DFT results

Within vdW-DF-cx, spinel manganese ferrite (No. 227) is found to have a cell volume of 583.0 Å³ and a number of atoms in the cell of 56.

Within PBE+D3(BJ), In2PCl (R3m) is found to have a volume of the unit cell (hexagonal axes, Z = 3) of 368.8 Å³.

BaSr2Ag (No. 63) was studied in r2SCAN, where its volume of the conventional unit cell (16 atoms) equals 733.6 Å³ and its volume per atom equals 45.85 Å³.

Bi3O4Br (P4/mmm) was studied in MACE-MPA-0 (machine-learned potential), where its unit cell volume (Z = 1) equals 151.0 Å³ and its volume per atom equals 18.88 Å³.

Within r²SCAN+D3(BJ), GeSeTe (No. 1) is found to have a unit cell volume (6 atoms) of 180.8 Å³.

Within PW91, wurtzite gallium arsenide (No. 186) is found to have a unit cell volume of 95.61 Å³ and a number of atoms in the cell of 4.

Within r²SCAN+U, R-manganese dioxide is found to have a volume of the unit cell of 119.6 Å³ and a number of atoms in the cell of 12.

SnP2N4 (No. 33) was studied in r²SCAN+rVV10, where its cell volume (28 atoms) equals 356.7 Å³ and its volume per atom equals 12.74 Å³.

Within SevenNet-0 (machine-learned potential), NbGe (Fm-3m) is found to have a volume of the conventional unit cell (Z = 4) of 141.2 Å³.

LiMoPO5 (Pnma) was studied in SevenNet-0 (machine-learned potential), where its unit cell volume (32 atoms) equals 375.6 Å³.

Ba3SnTi2O9 (No. 65) was studied in rigid-ion Morse (force field), where its cell volume V equals 396.6 Å³, its number of formula units Z equals 2 and its volume per atom equals 13.22 Å³.

LiAgSc2S4 (I-4) was studied in AM05, where its conventional cell volume equals 369.2 Å³ and its number of atoms in the cell equals 16.

La4Al3GaO12 (No. 148) was studied in MACE-MPA-0 (machine-learned potential), where its conventional cell volume (hexagonal axes) equals 684.7 Å³, its number of formula units Z equals 3 and its volume per atom equals 11.41 Å³.

Within PBEsol, Hf2Ta3As4 (Cm) is found to have a unit cell volume (Z = 2) of 344.6 Å³ and a volume per atom of 19.14 Å³.

Within r²SCAN+D3(BJ)-ATM, TaMo2S6 (No. 8) is found to have a conventional cell volume of 332.0 Å³ and a number of atoms in the cell of 18.

Hf2Nb2C3N (R3m) was studied in PET-MAD-S 1.6 (machine-learned potential), where its conventional cell volume (hexagonal axes) equals 280.1 Å³ and its number of atoms in the cell equals 24.